Calculated properties

r2SCAN with spin–orbit coupling predicts that YP5O14 (P1) has a r²SCAN bandgap including SOC of 6.24 eV.

r2SCAN+rVV10 predicts that orthorhombic CsFeS<sub>2</sub> (Immm, orthorhombic) has an a-axis hole effective mass of 0.97 m_0, a m<sub>h</sub>* along b of 1.1 m_0 and a hole eff. mass (c direction) of 16 m_0.